Computed values

hcp Pb (space group P63/mmc); PBE+rVV10L; volume of the unit cell 61.64 Å³; number of atoms in the cell 2
rhombohedral PS3Sn (space group R-3, rhombohedral); rev-vdW-DF2; cell volume (hexagonal axes) 720.3 Å³; number of atoms in the cell 30
ScCu2InO4 (space group C2/m); DFT-PBEsol; conventional cell volume (16 atoms) 211.1 Å³; volume per atom 13.19 Å³
orthorhombic Sb2Sr2Zn (space group Cmc2_1, orthorhombic); r2SCAN+D3(BJ)-ATM; unit cell volume 635.4 Å³; number of formula units Z 4
monoclinic Ag2Co2Ru3 (space group Cm, monoclinic); HSEsol (remark: doubtful: it relaxed to a cell whose proportions differ from the given one's by over 8%); unit cell volume (14 atoms) 196.5 Å³; volume per atom 14.04 Å³
tetragonal HfNbRu4Ti2 (space group P4/mmm, tetragonal); r2SCAN+D3(BJ); cell volume 121.3 Å³; number of formula units Z 1
monoclinic Bi4Fe3MnO12 (space group Cc, monoclinic); DFT (r2SCAN); conventional cell volume (80 atoms) 993.6 Å³; volume per atom 12.42 Å³
monoclinic FePd2Pt2 (space group C2/m, monoclinic); DFT (r2SCAN); unit cell volume (Z = 2) 146.7 Å³; volume per atom 14.67 Å³
rhombohedral Cd2Pb2S5Sn (space group R3m, rhombohedral); DFT (LDA); volume of the conventional unit cell (hexagonal axes) 666.4 Å³; number of atoms in the cell 30
monoclinic GePb5Te6 (space group C2/m, monoclinic); DFT-PBEsol; unit-cell volume 770.7 Å³; number of atoms in the cell 24
Al2NP (space group P-6m2); rev-vdW-DF2; volume of the unit cell (4 atoms) 66.47 Å³; volume per atom 16.62 Å³
cubic Co2NbPt (space group Fm-3m, cubic); TM; volume of the unit cell (Z = 4) 215.1 Å³; volume per atom 13.45 Å³
triclinic GeSi6Sn (space group P1, triclinic); GFN1-xTB (tight binding); unit cell volume 558.3 Å³; number of formula units Z 3
C12H16CdN2Te8 (space group C2/m); r2SCAN+D3(BJ); conventional cell volume 1290 Å³; number of atoms in the cell 78
cubic BiNb3 (space group Pm-3n, cubic); DFT-PBEsol; volume of the unit cell 149.7 Å³; number of atoms in the cell 8; volume per atom 18.71 Å³
romarchite (OSn); MS2; unit cell volume 71.04 Å³; number of formula units Z 2
rhombohedral Ta3W5 (space group R32, rhombohedral); EAM (force field); unit cell volume (hexagonal axes) 415.9 Å³; number of formula units Z 3
monoclinic Bi2O5Pb (space group C2/c, monoclinic); DFT-PBE; volume of the unit cell 558.4 Å³; number of formula units Z 4; volume per atom 17.45 Å³
cubic ordered Mg0.75Cd0.25O (space group Pm-3m, cubic); SevenNet-l3i5 (machine-learned potential); cell volume (8 atoms) 87.98 Å³; volume per atom 11.00 Å³
rhombohedral Ir (space group R-3m, rhombohedral); TM; unit cell volume (hexagonal axes) 127.1 Å³; number of atoms in the cell 9; volume per atom 14.12 Å³
tetragonal As2HgIr2 (space group I4/mmm, tetragonal); DFT (r2SCAN); unit cell volume (Z = 2) 243.3 Å³; volume per atom 24.33 Å³
tetragonal BaCu3Ga5 (space group I4mm, tetragonal); DFT (r2SCAN); cell volume V 316.4 Å³; number of formula units Z 2; volume per atom 17.58 Å³
cubic F6KTlZn2 (space group Fm-3m, cubic); DFT-PBEsol; unit cell volume (40 atoms) 544.3 Å³
NbC (space group P63/mmc); PET-OMat-S (machine-learned potential); cell volume (Z = 2) 53.71 Å³; volume per atom 13.43 Å³